First-principles data

crystal & space group & case & functional & remark & result \\
\hline
Al₆CrHf & P4/mmm & - & r2SCAN & doubtful & shear modulus (VRH average) 91.44 GPa; E_Hill 214.0 GPa; elastic modulus C11 198.5 GPa; elastic modulus C12 76.44 GPa; elastic modulus C13 49.45 GPa; elastic modulus C33 226.6 GPa \\
Ti₂WSiC₄ & Pm & neutral Si interstitial, periodic cell with 32 atoms & HSE06 & - & electronic DOS in a window of about ±0.4 eV centered on the Fermi energy 0.241 states/eV per atom \\
In3Al2PAs4 & Imm2 & (100) surface, 4.1 Å film & LDA & doubtful: it includes the strain energy of another functional's geometry & γ_surf 0.64 J/m² \\
NiCr2O4 & Ima2 & at 300 K & r2SCAN+U & - & phonon frequency at 50% of cumulative κ_lat (grain size 100 nm) 124 cm⁻¹; phonon frequency at 90% of cumulative κ_lat (grain size 100 nm) 308 cm⁻¹ \\